- Bi3ScS6 [R-3, no. 148]: HSE ω_max(Γ) in HSE06 without LO-TO splitting 341 cm⁻¹, HSE06 integrated intensity of the strongest infrared band 1842 km/mol per formula unit, volume-normalised total infrared band strength at the HSE06 level 29.55 km/mol per Å³, HSE06 IR intensity ratio I_max/ΣI 24 %